First-principles data

KTlO<sub>2</sub> [R-3m, No. 166], Mg at the Tl position by r2SCAN with HSE06 band edges (remark: further charges may be stable) => zero-phonon line for electron capture in charge state 0 1.21 eV, relaxation energy for electron capture in charge state 0 0.87 eV, mean phonon energy E<sub>ph</sub> for capture of an electron by the 0 charge state 45 meV, lower limit on the Huang–Rhys factor for electron capture by a center of charge 0 19.4, classical energy barrier to non-radiative electron capture by the defect in charge state 0 0.03 eV
HfCrAl<sub>6</sub> [P4/mmm, No. 123] by PBEsol => unit cell dimension a 3.846 Å, lattice constant c 8.406 Å, density 5.240 g/cc, mean nearest-neighbour (NN) spacing 2.720 Å
SrCaNF [R3m, No. 160], C at the N position by r2SCAN with HSE06 band edges (remark: further charges may be stable) => unpaired electron number in the q = +1 state 2, unpaired electron number in the q = 0 state 1, unpaired electron number in the q = -1 state 0.00
Ba3YbTa2O9 [P-3m1] by HSE06 => calculated band-gap energy 0.80 eV
ScInO3 [P63/mmc] by r2SCAN shifted to the HSE06 gap => refractive index perpendicular to the c axis at 589 nm 2.05, index of refraction along c at a wavelength of 589 nm 2.00
V<sub>4</sub>AuGaC<sub>2</sub> [P-6m2, No. 187] by r2SCAN => L* 79, CIELAB red-green coordinate a* 2, b* 4, chroma C* 4
Ti<sub>47</sub>NiBeGe<sub>47</sub> [Pm, No. 6] by r2SCAN => magnetization M 0.00 μB per atom
Zr<sub>3</sub>Te<sub>2</sub>(001) slab [I4/mmm, No. 139], Te termination above Zr by r2SCAN+rVV10 => work of cleavage 28.5 meV Å⁻², tensile surface stress τ averaged over in-plane directions 0.1 N/m
HgZn3Te4 [R3m], Bi substituting for Te (site 4 of 4), 1 in 16 by HSE06 (remark: doubtful) => calculated widest gap in the density of states around E<sub>F</sub> 0.937 eV, net spin magnetisation per cell 0.000 μB, largest single-site spin moment (m<sub>max</sub>) 0.000 μB
SrCuMnSe3 [Cmcm] by PBEsol => calculated band-gap energy 0.00 eV
K<sub>4</sub>Be<sub>4</sub>AsP<sub>3</sub> [Imm2, No. 44] by HSE12 => min. optical phonon freq. at Γ (imag. as negative) 80.25 cm-1
diamond cubic elemental silicon, complex of interstitial Ni and P at a substitutional site by HSE06 => (0/+) thermodynamic transition level above the valence band edge 1.12 eV, (0/+) thermodynamic transition level below the conduction band edge 0.03 eV
BaCu<sub>2</sub>P<sub>2</sub>Se<sub>6</sub> [P-1, No. 2] by r2SCAN+rVV10 => per-atom electron population of the occupied Ba(5p) states 6.0, barium 5p band centre (filled states only, valence band top at zero) -13.24 eV, per-atom electron population of the occupied Cu(3d) states 9.8, copper 3d band centre (filled states only, valence band top at zero) -1.87 eV, per-atom electron population of the occupied P(3p) states 3.0, per-atom electron population of the occupied Se(4p) states 4.6
Ba<sub>5</sub>Sr<sub>2</sub>Ca<sub>5</sub> [C2/m, No. 12], Sc at the Sr position, 1/6 substitution by AM05 (remark: doubtful: it includes the strain energy of another functional's geometry) => substitution energy E<sub>sub</sub> 1.02 eV
SiAs<sub>4</sub>Se<sub>8</sub> [F-43m, No. 216] by r2SCAN+rVV10 and r2SCAN => largest longitudinal piezoelectric stress constant 0.33 C/m², maximum longitudinal piezoelectric coefficient d<sub>33</sub>* 15.1 pC/N, maximum shear piezoelectric charge constant 26.1 pC/N, absolute hydrostatic piezoelectric constant d<sub>h</sub> 0.0 pC/N, max. longitudinal piezo voltage constant g 60.3 mV m/N, square of the maximum thickness-mode electromechanical coupling factor 0.8 %
m-hafnium(IV) oxide, complex of interstitial H and Ba at the Hf position by PBE0 (remark: the host may rearrange around Ba_Hf–H_i(+1)) => (-/+) thermodynamic transition level above the valence band edge 1.77 eV